Calculated properties

Be2GeSiP4 (No. 82), T/K = 600 by r2SCAN → phonon frequency below which 50% of the heat is carried 70 1/cm, phonon frequency below which 90% of the heat is carried 177 1/cm
sulvanite Cu3NbSe4 (P-43m), at 600 K by r2SCAN → phonon frequency below which 50% of the heat is carried 29 1/cm, phonon frequency below which 90% of the heat is carried 69 1/cm
VB2O4 (No. 15), T/K = 600 by r2SCAN+U → phonon frequency below which 50% of the heat is carried 147 1/cm, phonon frequency below which 90% of the heat is carried 438 1/cm
maleevite (BaSi2B2O8), T/K = 600 by r2SCAN → phonon frequency below which 50% of the heat is carried 59 1/cm, phonon frequency below which 90% of the heat is carried 463 1/cm